{"formula": "Rb2ZrSi2O7", "sg": "P2_1/m, no. 11", "xc": "r²SCAN", "effective hole mass parallel to b [m₀]": 1.4, "hole effective mass along [101] [m₀]": 2.1, "hole effective mass along a direction 14° from [10−1] [m₀]": 34}
{"formula": "β-Hg2MoO4", "sg": "P21/c", "xc": "r2SCAN+rVV10", "m_h* (∥ a) [m₀]": 0.57, "effective hole mass parallel to b [m₀]": 0.96, "hole effective mass m_h* normal to the (001) plane [m₀]": 3.1}